First-principles data

Calculations on Al1 B4 Cr4 Ga1 [Cmmm, no. 65] with GGA-PBEsol yield a cell volume V (20 atoms) of 185.3 Å³.
Calculations on RbCuMnTe2 [I-4m2] with SCAN+rVV10 yield a cell volume V of 282.7 Å³ and a number of atoms in the cell of 10.
Calculations on Pt2 Sr3 [R-3, no. 148] with r2SCAN+rVV10 yield a cell volume V (hexagonal axes) of 1311 Å³ and a number of atoms in the cell of 45.
Calculations on O6 Pb2 Ru1 Zr1 [P4/mmm, no. 123] with SevenNet-0 (machine-learned potential) yield a cell volume V (10 atoms) of 139.2 Å³.
Calculations on Al1 Ga3 N3 Sb1 [R3m, no. 160] with r²SCAN yield a cell volume V (hexagonal axes, Z = 3) of 364.5 Å³ and a volume per atom of 15.19 Å³.
With r²SCAN, we obtain for Ca1 Si3 Sr4 [I4/mcm, no. 140] a cell volume V (32 atoms) of 1004 Å³.
With GGA-PBEsol, we obtain for Cd2 In1 La3 [P4/mmm, no. 123] a cell volume V (Z = 1) of 174.2 Å³.
Calculations on Rb(AsF3)(BF4) [P1] with r²SCAN yield a cell volume V of 157.8 Å³ and a number of atoms in the cell of 10.
Calculations on In2GaAl3P6 [P-4m2] with GGA-PBEsol yield a cell volume V of 263.0 Å³ and a number of atoms in the cell of 12.
Calculations on Ir4 Ru3 [I4/mmm, no. 139] with r²SCAN yield a cell volume V of 195.8 Å³ and a number of formula units Z of 2.
Calculations on Ga4Al2N5Sb [Cm] with GGA-PBEsol yield a cell volume V of 324.7 Å³ and a number of atoms in the cell of 24.
With r²SCAN, we obtain for Ag1 Al7 Ca2 [P4mm, no. 99] a cell volume V of 206.0 Å³ and a number of atoms in the cell of 10.
With GGA-PBEsol, we obtain for Rb2AgTlI4 [P2/m] a cell volume V of 325.0 Å³ and a number of atoms in the cell of 8.
Calculations on Cd1 Hg2 S4 Zn1 [P-42m, no. 111] with optB88-vdW yield a cell volume V of 197.9 Å³ and a number of formula units Z of 1.
Calculations on CoAg3Al4 [C222] with GGA-PBEsol yield a cell volume V of 238.8 Å³ and a number of atoms in the cell of 16.
With SevenNet-l3i5 (machine-learned potential), we obtain for ferroelectric orthorhombic hafnia a cell volume V of 135.3 Å³ and a number of atoms in the cell of 12.